First-principles data

Task: estimate the r²SCAN+rVV10 result for AgNa$_{5}$O$_{18}$P$_{6}$ (P1).
Answer: total moment μ$_{tot}$ 0.00 μB per formula unit

Q: What does r2SCAN give for Mg2BeO3 (Pmn21)?
A: The magnetic moment is 0.00 μB/formula unit.

Task: estimate the r²SCAN+rVV10 result for CdSe$_{2}$TeZn$_{2}$ (Imm2).
Answer: magnetic moment 0.00 μB/formula unit

Task: estimate the BLYP result for Fe3Co2Pt (P2/m) (remark: another spin order may be lower).
Answer: net moment 11.99 μB/formula unit